Calculated properties

C22H26Br2N2O2 (P-1) by r2SCAN+rVV10 -> magnitude of e²qQ/h at the N site 3.63 MHz, highest nuclear quadrupole resonance frequency of nitrogen 2.81 MHz, EFG tensor eigenvalue Vzz for Br 73.3 ×10²¹ V/m², EFG asymmetry parameter η at the Br site 0.06, magnitude of e²qQ/h at the Br site 547 MHz, highest nuclear quadrupole resonance frequency of bromine 274 MHz
MgPbTeO6 (P-31c) by r2SCAN -> Pb 6s PDOS per atom integrated over occupied states 0.9, occupied Pb 6s band center relative to the valence band maximum -7.17 eV, Pb 6p PDOS per atom integrated over occupied states 0.9, occupied Pb 6p band center relative to the valence band maximum -3.90 eV, Te 5s PDOS per atom integrated over occupied states 0.7, occupied Te 5s band center relative to the valence band maximum -9.27 eV
YScAu2Ga2 (P-3m1) by r2SCAN -> rigidity modulus 56.8 GPa, Young's modulus 144 GPa, Poisson's ratio ν 0.27, crystallographic density Dx 9.45 g/cm^3, bulk modulus 100 GPa, elastic anisotropy index Aᵁ 0.40
tetragonal BaO2 (I4/mmm), -1.5% biaxial strain in the (110) plane by r2SCAN -> min. optical phonon freq. at Γ (imag. as negative) 154.5 cm⁻¹